Calculated properties

La2Te4O11 [C2/c], electrons by HSE06 + SOC => Seebeck coefficient at 600 K and a carrier concentration of 1e+18 cm⁻³ -709 uV/K, Seebeck coefficient at 600 K and a carrier concentration of 1e+19 cm⁻³ -510 uV/K, Seebeck coefficient at 600 K and a carrier concentration of 1e+20 cm⁻³ -313 uV/K, Seebeck coefficient at 600 K and a carrier concentration of 1e+21 cm⁻³ -124 uV/K
rhombohedral cesium lead fluoride, holes in the valence band by r²SCAN + SOC => Seebeck coefficient at 600 K and a carrier concentration of 1e+18 cm⁻³ 544 uV/K, Seebeck coefficient at 600 K and a carrier concentration of 1e+19 cm⁻³ 348 uV/K, Seebeck coefficient at 600 K and a carrier concentration of 1e+20 cm⁻³ 164 uV/K, Seebeck coefficient at 600 K and a carrier concentration of 1e+21 cm⁻³ 59 uV/K
Na2ZnGeO4 [No. 7], holes in the valence band by HSE06 + SOC (remark: The holes are so heavy that they may hop rather than move in bands, which the calculation assumes) => Seebeck coefficient at 600 K and a carrier concentration of 1e+18 cm⁻³ 851 uV/K, Seebeck coefficient at 600 K and a carrier concentration of 1e+19 cm⁻³ 653 uV/K, Seebeck coefficient at 600 K and a carrier concentration of 1e+20 cm⁻³ 455 uV/K, Seebeck coefficient at 600 K and a carrier concentration of 1e+21 cm⁻³ 259 uV/K
Ca2SnO2S2 [No. 12], holes in the valence band by r²SCAN + SOC => Seebeck coefficient at 600 K and a carrier concentration of 1e+18 cm⁻³ 747 uV/K, Seebeck coefficient at 600 K and a carrier concentration of 1e+19 cm⁻³ 549 uV/K, Seebeck coefficient at 600 K and a carrier concentration of 1e+20 cm⁻³ 353 uV/K, Seebeck coefficient at 600 K and a carrier concentration of 1e+21 cm⁻³ 173 uV/K
BaAsS2 [No. 14], holes in the valence band by HSE06 + SOC => Seebeck coefficient at 600 K and a carrier concentration of 1e+18 cm⁻³ 702 uV/K, Seebeck coefficient at 600 K and a carrier concentration of 1e+19 cm⁻³ 503 uV/K, Seebeck coefficient at 600 K and a carrier concentration of 1e+20 cm⁻³ 305 uV/K, Seebeck coefficient at 600 K and a carrier concentration of 1e+21 cm⁻³ 104 uV/K
Mg2AuGaSe4 [No. 121], holes in the valence band by HSE06 + SOC => Seebeck coefficient at 600 K and a carrier concentration of 1e+18 cm⁻³ 765 uV/K, Seebeck coefficient at 600 K and a carrier concentration of 1e+19 cm⁻³ 567 uV/K, Seebeck coefficient at 600 K and a carrier concentration of 1e+20 cm⁻³ 371 uV/K, Seebeck coefficient at 600 K and a carrier concentration of 1e+21 cm⁻³ 185 uV/K
AuGe2S2 [No. 12], holes in the valence band by r²SCAN + SOC (remark: The undoped crystal's own electrons and holes change the coefficient by 10 μV/K or more up to 10²¹ per cm³ at 300 K, up to 10²¹ at 600 K and up to 10²¹ at 900 K, and the second set's often at heavier doping and lower temperature too. Those values hang on the overlap, and on giving electrons and holes the same relaxation time. r2SCAN can close a real gap. HSE06 gives these bands no gap) => Seebeck coefficient at 600 K and a carrier concentration of 1e+18 cm⁻³ 26 uV/K, Seebeck coefficient at 600 K and a carrier concentration of 1e+19 cm⁻³ 26 uV/K, Seebeck coefficient at 600 K and a carrier concentration of 1e+20 cm⁻³ 26 uV/K, Seebeck coefficient at 600 K and a carrier concentration of 1e+21 cm⁻³ 20 uV/K
cubic magnesium stannide, conduction-band electrons by HSE06 + SOC => Seebeck coefficient at 600 K and a carrier concentration of 1e+18 cm⁻³ -49 uV/K, Seebeck coefficient at 600 K and a carrier concentration of 1e+19 cm⁻³ -87 uV/K, Seebeck coefficient at 600 K and a carrier concentration of 1e+20 cm⁻³ -154 uV/K, Seebeck coefficient at 600 K and a carrier concentration of 1e+21 cm⁻³ -76 uV/K